We ran r2SCAN on triclinic intermetallic PdAu3Zn (space group P-1, no. 2) and found that its energy above hull is 54 meV/atom, its cohesive energy is 3.36 eV/atom, its states at Fermi level is 0.30 per eV per atom, its unenhanced Sommerfeld coefficient is 3.55 mJ/(mol K²), its density is 15.58 g/cm³ and its formation energy with spin-orbit coupling is -0.203 eV/atom.
We ran r2SCAN on rhombohedral strontium rhodium silicide SrRhSi2 (space group R-3m, no. 166) and found that its energy above hull is 75 meV/atom, its cohesive energy is 4.84 eV/atom, its states at Fermi level is 0.61 per eV per atom, its unenhanced Sommerfeld coefficient is 5.72 mJ/(mol K²) and its density is 5.09 g/cm³.